Calculated properties

formula, symmetry, method, result
SbAl4PAs4, R3m, SCAN, unit cell volume (hexagonal axes) 722.5 Å³; number of formula units Z 3; volume per atom 24.08 Å³
A-type yttrium oxide, "P3̄m1, #164", PET-OMat-S+D3(BJ) (machine-learned potential), unit cell volume 67.29 Å³; number of formula units Z 1
phosphorus (P), "P2/m, #10", HSE06+D3(BJ), unit cell volume 72.36 Å³; number of atoms in the cell 4; volume per atom 18.09 Å³
KAuTe, Cmcm, HSEsol, unit cell volume (12 atoms) 417.1 Å³
NaGeN, "R3m, #160", HSE06+D3, unit cell volume (hexagonal axes) 121.1 Å³; number of atoms in the cell 9; volume per atom 13.46 Å³
Sn₈AuCu, "C222, #21", PET-OMat-S (machine-learned potential), unit cell volume 511.3 Å³; number of formula units Z 2
ZnMg₃S₄, "P4̄3m, #215", DFT-r2SCAN, unit cell volume 175.0 Å³; number of formula units Z 1; volume per atom 21.88 Å³
AuCu, Pm-3m, sX-LDA, unit cell volume (2 atoms) 29.26 Å³; volume per atom 14.63 Å³
titanium diantimonide (TiSb₂), "I4/mcm, #140", DFT-PBEsol, unit cell volume 251.5 Å³; number of atoms in the cell 12
Co₃Fe₃Mn, "Fmm2, #42", DFT-r2SCAN, unit cell volume 326.6 Å³; number of formula units Z 4; volume per atom 11.67 Å³
PdAgAu₆, "Cmmm, #65", PET-MAD-S 1.6 (machine-learned potential), unit cell volume (Z = 2) 278.5 Å³
Ni2Fe3Cr(PO4)6, R3, r2SCAN+U, "unit cell volume (hexagonal axes, Z = 3) 1274 Å³"
TaPbSe₂, "P6̄m2, #187", PBE+D3, unit cell volume 95.28 Å³; number of formula units Z 1
Nb₃Zr, "Cmcm, #63", DFT-r2SCAN, unit cell volume (16 atoms) 305.9 Å³
Ti2PBr, P-6m2, DFT-PBE, unit cell volume (Z = 1) 68.46 Å³; volume per atom 17.12 Å³
GaNiV₆, "Pm3̄, #200", DFT-r2SCAN, unit cell volume (Z = 1) 104.2 Å³